| crystal | space group | case | functional | remark | γ_surf [J m-2] |
|---|---|---|---|---|---|
| MgZrAg | P4/nmm | (001) surface | DFT-r2SCAN | - | 0.79 |
| HgV2O6 | P-1 | (011) surface | r2SCAN+rVV10 | perhaps lowered by a distortion | 0.68 |